DFT results

monoclinic W₇K₂S₁₆ in #7 / r2SCAN+rVV10 / magnetic moment 0.00 μ_B/atom
tetragonal TiCeKO₄ in #129 / r2SCAN+U / magnetic moment 0.14 μ_B/atom
Na2CeHfTe4 in P2/m / r2SCAN+rVV10 / magnetic moment 0.00 μ_B/atom
Y2ZrO5 in Pnma / r²SCAN / magnetic moment 0.00 μ_B/atom
monoclinic NaNiCO₇S in #4 / r2SCAN+U / magnetic moment 0.00 μ_B/atom
cubic Mg₃Bi₅Ba₈O₂₄ in #221 / r²SCAN / magnetic moment 0.00 μ_B/atom
cubic AgFe₄Ta in #216 / r²SCAN / magnetic moment 1.43 μ_B/atom
triclinic CuMnP₂O₈ in #1 / r2SCAN+U / magnetic moment 0.00 μ_B/atom
orthorhombic CrW₃B₄ in #44 / r²SCAN / magnetic moment 0.00 μ_B/atom
MnTe in P63/mmc / revTPSS / magnetic moment 0.00 μ_B/atom
hexagonal manganese monoselenide in #186 / r²SCAN / magnetic moment 0.00 μ_B/atom
orthorhombic caesium tetrachloroferrate(III) in #62 / r2SCAN+U+rVV10 / magnetic moment 0.00 μ_B/atom